When monoclinic La2SiO5 (space group C2/c, #15) is calculated with r²SCAN, the unit cell volume (96 atoms) is 1562 Å³.
We ran r2SCAN+rVV10 on Rb5InS4 (space group P21/m) and found that its unit cell volume is 666.6 Å³ and its number of formula units Z is 2.
We ran LDA on monoclinic SnHfI8 (space group P2, #3) and found that its unit cell volume (10 atoms) is 373.9 Å³ and its volume per atom is 37.39 Å³.
We ran r2SCAN+rVV10 on rhombohedral In4Ni3Cs (space group R-3m, #166) and found that its conventional cell volume (hexagonal axes) is 1107 Å³, its number of atoms in the cell is 48 and its volume per atom is 23.06 Å³.
When orthorhombic SnS (space group Cmc21, #36) is calculated with vdW-DF, the conventional cell volume (8 atoms) is 234.8 Å³ and the volume per atom is 29.36 Å³.
When orthorhombic Sn4Cu (space group Ccce, #68) is calculated with MACE-MPA-0 (machine-learned potential), the cell volume (Z = 4) is 492.9 Å³.
We ran PBEsol on rhombohedral OsLuH6 (space group R-3m, #166) and found that its cell volume V (hexagonal axes) is 184.1 Å³ and its number of atoms in the cell is 24.
We ran HSE06 on tetragonal In4AsSb3 (space group I-42m, #121) and found that its unit-cell volume (16 atoms) is 532.0 Å³.
When tetragonal Ti4N3 (space group I4/mmm, #139) is calculated with PBEsol, the unit cell volume (14 atoms) is 148.2 Å³.
When monoclinic Ge3Si8C (space group Cm, #8) is calculated with PET-OMAD-S (machine-learned potential), the unit cell volume is 473.3 Å³ and the number of formula units Z is 2.
We ran r2SCAN+rVV10 on triclinic Ga2In6SeS7 (space group P1, #1) and found that its unit cell volume is 373.8 Å³, its number of atoms in the cell is 16 and its volume per atom is 23.36 Å³.
We ran r2SCAN+D3(BJ)+SOC on orthorhombic In4Sb3Bi (space group Amm2, #38) and found that its volume of the conventional unit cell is 568.3 Å³ and its number of formula units Z is 2.
When orthorhombic Ag2NaKI4 (space group I222, #23) is calculated with r2SCAN+rVV10, the unit cell volume is 578.9 Å³ and the number of formula units Z is 2.
We ran MACE-MPA-0 (machine-learned potential) on hexagonal Al4KO6I (space group P6/mmm, #191) and found that its cell volume V (Z = 1) is 255.6 Å³.
When tetragonal Ba8Se5S2 (space group I4/mmm, #139) is calculated with SCAN, the volume of the unit cell is 1136 Å³, the number of formula units Z is 2 and the volume per atom is 37.86 Å³.
When cubic InV3 (space group Pm-3n, #223) is calculated with LDA (remark: doubtful), the conventional cell volume (8 atoms) is 114.1 Å³ and the volume per atom is 14.27 Å³.
We ran MACE-MPA-0 (machine-learned potential) on rhombohedral Pb3Mg2S3Se2 (space group R-3m, #166) and found that its unit cell volume (hexagonal axes, 30 atoms) is 738.2 Å³.
We ran r²SCAN on monoclinic Ti7HfSi8 (space group Cm, #8) and found that its unit cell volume is 481.9 Å³, its number of formula units Z is 2 and its volume per atom is 15.06 Å³.
When NiAs-type SnPt is calculated with PET-OMat-S (machine-learned potential), the unit cell volume is 83.20 Å³, the number of atoms in the cell is 4 and the volume per atom is 20.80 Å³.
We ran r²SCAN on tetragonal Ni2BaP2 (space group I4/mmm, #139) and found that its volume of the conventional unit cell is 183.6 Å³ and its number of formula units Z is 2.
We ran HSE06 on tetragonal Nb3HfN2 (space group P4mm, #99) and found that its unit-cell volume is 81.61 Å³, its number of formula units Z is 1 and its volume per atom is 13.60 Å³.
When cubic Co2W (space group Fd-3m, #227) is calculated with SevenNet-0 (machine-learned potential), the cell volume V is 292.1 Å³, the number of atoms in the cell is 24 and the volume per atom is 12.17 Å³.
When rhombohedral ZrVCN (space group R3m, #160) is calculated with rVV10, the cell volume (hexagonal axes, 12 atoms) is 131.3 Å³.
When hexagonal Ti5HfN6 (space group P-6m2, #187) is calculated with r²SCAN, the cell volume is 118.2 Å³ and the number of formula units Z is 1.
We ran r2SCAN+rVV10 on NaLi3F4 (space group Pm-3m) and found that its cell volume V is 73.38 Å³ and its number of formula units Z is 1.
When trigonal AlGa3N4 (space group P3m1, #156) is calculated with PET-OMAD-S (machine-learned potential), the unit cell volume is 89.25 Å³, the number of atoms in the cell is 8 and the volume per atom is 11.16 Å³.
When cubic CrMn3O6 (space group Ia-3, #206) is calculated with HSE06, the unit cell volume is 820.8 Å³, the number of atoms in the cell is 80 and the volume per atom is 10.26 Å³.
We ran LDA on trigonal MoHfS3Te (space group P3m1, #156) and found that its cell volume V (Z = 1) is 119.1 Å³.
When cubic TiGeO4 (space group F-43m, #216) is calculated with PBE, the conventional cell volume (24 atoms) is 555.3 Å³ and the volume per atom is 23.14 Å³.
When rhombohedral Sn2VS3Se3 (space group R3, #146) is calculated with r2SCAN+D3(BJ)-ATM+SOC, the unit cell volume (hexagonal axes, 27 atoms) is 629.1 Å³ and the volume per atom is 23.30 Å³.
When orthorhombic Cu2Nb (space group Immm, #71) is calculated with PBEsol, the conventional cell volume (Z = 2) is 81.03 Å³ and the volume per atom is 13.51 Å³.
When anatase-type SnO2 is calculated with r²SCAN, the volume of the unit cell is 163.3 Å³ and the number of atoms in the cell is 12.